Computed values

Formula; Symmetry; Case; Functional; Remark; Result
Y2Pd3Si5; Ibam; -; r²SCAN; -; "avg. Bader vol. (Y) 15.2 Å³; avg. Bader vol. (Pd) 20.0 Å³; avg. Bader vol. (Si) 15.7 Å³"
Sc3AlO6; R-3; -; r2SCANh; -; formation energy -3.76 eV/atom
CePt4P2; Pnma; -; r²SCAN; -; N(EF) including spin-orbit coupling 0.54 per eV per atom
Ga4SiO8; C2/m; O interstitial (O_i), at the allowed chemical potentials that minimize its formation energy; r2SCAN with HSE06 band edges; -; "formation energy E_f of the defect with charge +1 for a Fermi level at the top of the valence band 1.52 eV; formation energy E_f of the defect with charge 0 for a Fermi level at the top of the valence band 3.33 eV; formation energy E_f of the defect with charge -1 for a Fermi level at the top of the valence band 5.64 eV; formation energy E_f of the defect with charge -2 for a Fermi level at the top of the valence band 7.56 eV"
ScMnCu4; F-43m; -; r²SCAN; -; "3d orbital population per Sc atom (occupied states) 2.0; centre of gravity of the occupied Sc 3d states with respect to the Fermi energy -2.25 eV; 3d orbital population per Mn atom (occupied states) 5.4; centre of gravity of the occupied Mn 3d states with respect to the Fermi energy -3.62 eV; 3d orbital population per Cu atom (occupied states) 9.7; centre of gravity of the occupied Cu 3d states with respect to the Fermi energy -3.28 eV"
Cu2Al2TeS3; C2; Mg-on-Cu substitution (MgCu), at the allowed chemical potentials that minimize its formation energy; r2SCAN with HSE06 band edges; further charges may be stable; "formation energy E_f of the defect with charge +1 for a Fermi level at the top of the valence band -0.52 eV; formation energy E_f of the defect with charge 0 for a Fermi level at the top of the valence band 1.73 eV; formation energy E_f of the defect with charge -1 for a Fermi level at the top of the valence band 3.97 eV"
C22H18Cl2N2Pd; P-1; -; r2SCAN+rVV10 shifted to the HSE06 gap; -; "n(589 nm) at 24° from the b axis 1.71; refractive index at 589 nm for light polarized almost perpendicular to the bc plane 1.97; refractive index at 589 nm at 41° to the c axis 2.12"
LaY2Cu2Al7; R-3m; -; r²SCAN; -; "optical dielectric constant (real part, 633 nm) 1.3; imaginary part of the dielectric constant at a wavelength of 633 nm 29"